{"compound": "wurtzite cadmium monosulfide", "space_group": "P63mc, No. 186", "experimental value": "electronic permittivity = 5.31 (wurtzite), refractive index = 2.5 (average index)", "method": "r2SCAN", "min. optical phonon freq. at Γ (imag. as negative) [cm^-1]": 42.30, "direction-averaged optical dielectric constant": 5.401, "n_avg (long-wavelength limit, mean over directions)": 2.324}
{"compound": "NiFe3", "space_group": "I4/mmm, No. 139", "method": "r2SCAN", "CIE 1976 lightness": 82, "a*": 1, "b*": 1, "CIELAB chroma C*": 2}